Simulation summary

Q: What does r2SCAN meta-GGA give for Pd3Te4 (space group C2/m)?
A: The volume of the unit cell is 330.8 Å³ and the number of atoms in the cell is 14.

Q: What does rSCAN give for TiZn<sub>2</sub>Si (space group #123)?
A: The volume of the unit cell is 56.08 Å³, the number of formula units Z is 1 and the volume per atom is 14.02 Å³.

Q: What does TM give for hR3-CaSi<sub>2</sub>?
A: The volume of the unit cell (hexagonal axes) is 196.7 Å³, the number of formula units Z is 3 and the volume per atom is 21.86 Å³.

Task: estimate the r2SCAN meta-GGA result for ThPt2Si2 (space group P4/nmm).
Answer: volume of the unit cell (10 atoms) 179.3 Å³

Q: What does r2SCAN meta-GGA give for LuBiRu2O7 (space group Imma)?
A: The volume of the unit cell (44 atoms) is 530.2 Å³ and the volume per atom is 12.05 Å³.

Q: What does vdW-DF-cx give for Ta<sub>7</sub>Ru (space group #139)?
A: The volume of the unit cell is 273.4 Å³, the number of formula units Z is 2 and the volume per atom is 17.09 Å³.

Q: What does MACE-MPA-0+D3(BJ) (machine-learned potential) give for diaspore (HAlO2) (space group Pnma)?
A: The volume of the unit cell is 118.8 Å³, the number of atoms in the cell is 16 and the volume per atom is 7.424 Å³.

Q: What does r2SCAN meta-GGA give for C<sub>3</sub>Si<sub>7</sub> (space group #8)?
A: The volume of the unit cell (20 atoms) is 271.7 Å³.

Q: What does r2SCAN meta-GGA give for K6Mo2O9 (space group P-3m1)?
A: The volume of the unit cell (17 atoms) is 350.0 Å³.

Q: What does r2SCAN meta-GGA give for BaAgGaF<sub>6</sub> (space group #149)?
A: The volume of the unit cell (Z = 1) is 152.3 Å³.

Task: estimate the r2SCAN meta-GGA result for Ta<sub>2</sub>NbC<sub>3</sub> (space group #71).
Answer: volume of the unit cell (Z = 2) 133.9 Å³

Q: What does r²SCAN+U+rVV10 give for Tl<sub>3</sub>Cr<sub>2</sub>Cl<sub>7</sub> (space group #139)?
A: The volume of the unit cell is 613.9 Å³ and the number of atoms in the cell is 24.